With PBEsol, for the best-conducting or the mean polarisation, we obtain for YNiSi in P-6m2, No. 187 (wavelength: 633, thickness: 10) (remark: above a zero of ε1 at 2.84 eV that is too damped to count) a lowest plasmon energy for the most conductive or the average polarisation of 7.54 eV.